First-principles data

- α-GaPO₄ in P3₁21: DFT-r2SCAN r.m.s. amplitude of thermal vibration of Ga along the c-axis at T = 298 K 0.081 Å, Ga RMS displacement ⊥ c at 298 K 0.090 Å, r.m.s. amplitude of thermal vibration of P along the c-axis at T = 298 K 0.079 Å, P RMS displacement ⊥ c at 298 K 0.088 Å, r.m.s. amplitude of thermal vibration of O along the c-axis at T = 298 K 0.107 Å, O RMS displacement ⊥ c at 298 K 0.117 Å
- K₂BiScTe₄ in P2/m: r2SCAN+rVV10 rms displacement of K along the a axis at 298 K 0.149 Å, r.m.s. amplitude of vibration of potassium parallel to the b axis at 298 K 0.146 Å, r.m.s. amplitude of thermal vibration of K along the c-axis at T = 298 K 0.138 Å, rms displacement of Bi along the a axis at 298 K 0.111 Å, r.m.s. amplitude of vibration of bismuth parallel to the b axis at 298 K 0.106 Å, r.m.s. amplitude of thermal vibration of Bi along the c-axis at T = 298 K 0.126 Å
- Ca3Ti2O7 in Cmc21: DFT-r2SCAN rms displacement of O along the a axis at 298 K 0.081 Å, r.m.s. amplitude of vibration of oxygen parallel to the b axis at 298 K 0.084 Å, r.m.s. amplitude of thermal vibration of O along the c-axis at T = 298 K 0.087 Å
- La₂CuRhO₆ in R3̄: DFT-r2SCAN r.m.s. amplitude of thermal vibration of O along the c-axis at T = 298 K 0.111 Å, O RMS displacement ⊥ c at 298 K 0.093 Å
- Be₂GeSiAs₄ in I4̄: DFT-r2SCAN r.m.s. amplitude of thermal vibration of Be along the c-axis at T = 298 K 0.093 Å, Be RMS displacement ⊥ c at 298 K 0.092 Å, r.m.s. amplitude of thermal vibration of Ge along the c-axis at T = 298 K 0.079 Å, Ge RMS displacement ⊥ c at 298 K 0.078 Å, r.m.s. amplitude of thermal vibration of Si along the c-axis at T = 298 K 0.079 Å, Si RMS displacement ⊥ c at 298 K 0.078 Å
- Ag₂GaSbS₄ in Pmn2₁: DFT-r2SCAN rms displacement of Ag along the a axis at 298 K 0.165 Å, r.m.s. amplitude of vibration of silver parallel to the b axis at 298 K 0.182 Å, r.m.s. amplitude of thermal vibration of Ag along the c-axis at T = 298 K 0.167 Å, rms displacement of Ga along the a axis at 298 K 0.099 Å, r.m.s. amplitude of vibration of gallium parallel to the b axis at 298 K 0.123 Å, r.m.s. amplitude of thermal vibration of Ga along the c-axis at T = 298 K 0.119 Å
- CaInAlS4 in Cmcm: DFT-r2SCAN rms displacement of Al along the a axis at 298 K 0.110 Å, r.m.s. amplitude of vibration of aluminum parallel to the b axis at 298 K 0.097 Å, r.m.s. amplitude of thermal vibration of Al along the c-axis at T = 298 K 0.104 Å, rms displacement of S along the a axis at 298 K 0.143 Å, r.m.s. amplitude of vibration of sulfur parallel to the b axis at 298 K 0.104 Å, r.m.s. amplitude of thermal vibration of S along the c-axis at T = 298 K 0.113 Å
- Ac₂SiI₂ in R3̄m: r2SCAN+rVV10 r.m.s. amplitude of thermal vibration of Ac along the c-axis at T = 298 K 0.104 Å, Ac RMS displacement ⊥ c at 298 K 0.094 Å, r.m.s. amplitude of thermal vibration of Si along the c-axis at T = 298 K 0.104 Å, Si RMS displacement ⊥ c at 298 K 0.096 Å, r.m.s. amplitude of thermal vibration of I along the c-axis at T = 298 K 0.116 Å, I RMS displacement ⊥ c at 298 K 0.131 Å
- Cu2CdSnTe4 in I-42m: r2SCAN+rVV10 r.m.s. amplitude of thermal vibration of Cu along the c-axis at T = 298 K 0.145 Å, Cu RMS displacement ⊥ c at 298 K 0.137 Å, r.m.s. amplitude of thermal vibration of Cd along the c-axis at T = 298 K 0.137 Å, Cd RMS displacement ⊥ c at 298 K 0.138 Å, r.m.s. amplitude of thermal vibration of Sn along the c-axis at T = 298 K 0.107 Å, Sn RMS displacement ⊥ c at 298 K 0.114 Å
- Tl₂PbHfS₄ in C2/c: r2SCAN+rVV10 rms displacement of Tl along the a axis at 298 K 0.157 Å, r.m.s. amplitude of vibration of thallium parallel to the b axis at 298 K 0.152 Å, r.m.s. amplitude of thermal vibration of Tl along the c-axis at T = 298 K 0.151 Å, rms displacement of Pb along the a axis at 298 K 0.136 Å, r.m.s. amplitude of vibration of lead parallel to the b axis at 298 K 0.116 Å, r.m.s. amplitude of thermal vibration of Pb along the c-axis at T = 298 K 0.118 Å
- Rb3InS3 in C2/m: r2SCAN+rVV10 rms displacement of Rb along the a axis at 298 K 0.162 Å, r.m.s. amplitude of vibration of rubidium parallel to the b axis at 298 K 0.196 Å, r.m.s. amplitude of thermal vibration of Rb along the c-axis at T = 298 K 0.163 Å, rms displacement of In along the a axis at 298 K 0.123 Å, r.m.s. amplitude of vibration of indium parallel to the b axis at 298 K 0.140 Å, r.m.s. amplitude of thermal vibration of In along the c-axis at T = 298 K 0.135 Å
- ZnInGaO₄ in R3m: DFT-r2SCAN r.m.s. amplitude of thermal vibration of O along the c-axis at T = 298 K 0.075 Å, O RMS displacement ⊥ c at 298 K 0.075 Å